DFT results

Formula & Space group & Method & Result \\
\hline
MgCN2 & No. 166 & HSE06 & unit cell volume (hexagonal axes) 130.9 Å³; number of atoms in the cell 12 \\
Ba3Sn2 & No. 139 & r2SCAN+rVV10 & unit cell volume (Z = 2) 422.2 Å³ \\